Computed values

Calculations on Ca3Pd4Bi8 (space group Pbam) with revTPSS yield a volume of the unit cell (Z = 2) of 764.1 Å³. With r2SCAN meta-GGA, we obtain for Rb3W2O8 (space group C2/m) a volume of the unit cell (Z = 2) of 495.8 Å³. With DFT (PBEsol), we obtain for Ba7NiTa16O48 (space group Cm) a unit cell volume (144 atoms) of 2184 Å³ and a volume per atom of 15.17 Å³. Calculations on CaGeTe2 (space group R-3m) with r2SCAN meta-GGA yield a unit cell volume (hexagonal axes) of 359.3 Å³ and a number of formula units Z of 3.